Computed values

NiScTaO5 in Cmc21 / PBE / highest magnetic moment on any atom 1.53 Bohr magnetons / J_s 0.00 T / E(lowest non-FM order) − E(FM) -7 meV per magnetic atom
Ge2SiH in P1 / HSE06 / calculated VBM–CBM gap 1.11 eV
α-TeI in P-1, two-dimensional crystal, 2 layers / PBE+D3(BJ) (remark: doubtful) / cleaving energy 0.37 J m-2
CsLiCd3S4 in R3m / HSE06 / cell volume per atom 25.8 Å³/atom
Ga2SnI2 in I-4m2 / r2SCAN+rVV10 / density ρ 4.89 g/cm3 / formation energy with respect to competing phases 73 meV/atom / cohesive energy E_c 2.73 eV per atom
Ti2Ir2ZnSn2 in R3m / HSE06 / calculated VBM–CBM gap 1.09 eV
LiRhSeS in P3m1, carriers: holes / a model fitted to full electron-phonon transport (PBEsol, on bands fitted to HSE06's, with spin-orbit coupling) / optimised power factor S²σ for hole doping (directional mean, model calibrated on full matrix elements) 20 μW/(cm K²)
NaLiAl2O4 in R-3m / r2SCAN / cell volume per atom 8.7 Å³/atom
CoPtSi2 in Pmc21 / r2SCAN / density of states N(E) averaged over approximately E_F ± 0.4 eV 0.224 states/eV per atom
AgCuSn3 in P3m1 / PBE (remark: doubtful: it includes the strain energy of another functional's geometry) / formation energy per atom 0.17 eV per atom
Cs2KCl in R-3m / PBE / density ρ 2.05 g/cm3 / formation energy with respect to competing phases 45 meV/atom / cohesive energy E_c 1.89 eV per atom / density of states at the Fermi level 0.52 per eV per atom
ordered Ge0.25Si0.75O2 in Immm, +0.75% biaxial strain in the (001) plane / PBEsol / total (electronic + ionic) dielectric constant 11.9